Calculated properties

According to HSE06 with spin–orbit coupling, monoclinic AuAgS (#11) has an intrinsic Seebeck coefficient along the direction of highest electrical conductivity at 600 K of -269 μV K⁻¹, an intrinsic Seebeck coefficient along the direction of highest electrical conductivity at 900 K of -214 μV K⁻¹, a Seebeck coefficient α without doping (second most conductive axis, T = 600 K) of -333 μV K⁻¹, a Seebeck coefficient α without doping (second most conductive axis, T = 900 K) of -222 μV K⁻¹, a thermoelectric power of the undoped crystal along its least conducting principal axis at 600 K of 230 μV K⁻¹ and a thermoelectric power of the undoped crystal along its least conducting principal axis at 900 K of 182 μV K⁻¹. At the HSE06 with spin–orbit coupling level, monoclinic Bi4GeS7 (#8) shows a Seebeck coefficient α at 300 K without doping of -471 μV K⁻¹, a Seebeck coefficient α at 600 K without doping of -256 μV K⁻¹ and a Seebeck coefficient α at 900 K without doping of -193 μV K⁻¹. According to r²SCAN with spin–orbit coupling, triclinic Cu2C3S3 (#2) (remark: The undoped crystal's own electrons and holes change the coefficient by 10 μV/K or more up to 10²¹ per cm³ at 300 K, up to 10²¹ at 600 K and up to 10²¹ at 900 K, and the second set's often at heavier doping and lower temperature too. Those values, of which some even have their sign reversed, hang on the overlap, and on giving electrons and holes the same relaxation time. r2SCAN can close a real gap. HSE06 gives these bands no gap) has a Seebeck coefficient α at 300 K without doping of -21 μV K⁻¹, a Seebeck coefficient α at 600 K without doping of -34 μV K⁻¹ and a Seebeck coefficient α at 900 K without doping of -35 μV K⁻¹. According to r²SCAN with spin–orbit coupling, orthorhombic Ge2SiS6 (#72) has a thermopower S (undoped, a direction, 900 K) of -537 μV K⁻¹ and a thermopower S (undoped, c direction, 900 K) of -443 μV K⁻¹. According to r²SCAN with spin–orbit coupling, rhombohedral InScSe2 (#166) (remark: The undoped crystal's own electrons and holes change the coefficient by 10 μV/K or more up to 10¹⁹ per cm³ at 600 K and up to 10¹⁹ at 900 K, and the second set's often at heavier doping and lower temperature too. Those values hang on the gap, and on giving electrons and holes the same relaxation time. r2SCAN usually makes a gap too narrow. HSE06 gives these bands a gap of 0.44 eV) has a Seebeck coefficient α at 300 K without doping of 228 μV K⁻¹, a Seebeck coefficient α at 600 K without doping of 121 μV K⁻¹ and a Seebeck coefficient α at 900 K without doping of 85 μV K⁻¹. At the HSE06 with spin–orbit coupling level, monoclinic TaSnO3 (#5) shows a Seebeck coefficient α at 300 K without doping of -47 μV K⁻¹, a Seebeck coefficient α at 600 K without doping of -71 μV K⁻¹ and a Seebeck coefficient α at 900 K without doping of -82 μV K⁻¹. According to HSE06 with spin–orbit coupling, orthorhombic ordered In0.5Ga0.5N (#26) has a thermopower S (undoped, a direction, 900 K) of -620 μV K⁻¹, an intrinsic Seebeck coefficient along the b axis at 900 K of -741 μV K⁻¹ and a thermopower S (undoped, c direction, 900 K) of -762 μV K⁻¹. At the HSE06 with spin–orbit coupling level, rhombohedral silver orthothioarsenite (Ag3AsS3) (#161) shows a thermopower S (undoped, a direction, 900 K) of 113 μV K⁻¹ and a thermopower S (undoped, c direction, 900 K) of -378 μV K⁻¹. According to HSE06 with spin–orbit coupling, orthorhombic Li7Ge2 (#65) has a thermopower S (undoped, a direction, 300 K) of -10 μV K⁻¹, a thermopower S (undoped, a direction, 600 K) of -21 μV K⁻¹, a thermopower S (undoped, a direction, 900 K) of -29 μV K⁻¹, an intrinsic Seebeck coefficient along the b axis at 300 K of -13 μV K⁻¹, an intrinsic Seebeck coefficient along the b axis at 600 K of -23 μV K⁻¹ and an intrinsic Seebeck coefficient along the b axis at 900 K of -29 μV K⁻¹. At the HSE06 with spin–orbit coupling level, As2TeSe2 (C2/m) shows a Seebeck coefficient α at 600 K without doping of -487 μV K⁻¹ and a Seebeck coefficient α at 900 K without doping of -365 μV K⁻¹. According to HSE06 with spin–orbit coupling, monoclinic AuBaSe3 (#11) has a thermoelectric power of the undoped crystal along its least conducting principal axis at 300 K of 10 μV K⁻¹, a thermoelectric power of the undoped crystal along its least conducting principal axis at 600 K of 16 μV K⁻¹ and a thermoelectric power of the undoped crystal along its least conducting principal axis at 900 K of 3 μV K⁻¹. At the r²SCAN with spin–orbit coupling level, monoclinic ordered Sr1.25Ca0.75Si (#6) (remark: The undoped crystal's own electrons and holes change the coefficient by 10 μV/K or more up to 10¹⁸ per cm³ at 600 K and up to 10¹⁹ at 900 K, and the second set's often at heavier doping and lower temperature too. Those values, of which some even have their sign reversed, hang on the gap, and on giving electrons and holes the same relaxation time. r2SCAN usually makes a gap too narrow. HSE06 gives these bands a gap of 0.84 eV) shows an intrinsic Seebeck coefficient along the direction of highest electrical conductivity at 600 K of -405 μV K⁻¹, an intrinsic Seebeck coefficient along the direction of highest electrical conductivity at 900 K of -299 μV K⁻¹, a Seebeck coefficient α without doping (second most conductive axis, T = 900 K) of -96 μV K⁻¹, a thermoelectric power of the undoped crystal along its least conducting principal axis at 600 K of -540 μV K⁻¹ and a thermoelectric power of the undoped crystal along its least conducting principal axis at 900 K of -396 μV K⁻¹.